Crystal; Space group; System; Method; Computed band gap of the bands used [eV]
ordered Ag2In0.125Al0.875BO4; I-4, no. 82; temperature: 300, carriers: holes, doping: 19; r2SCAN's bands with HSE06's correction to the gap (without spin-orbit coupling); 1.95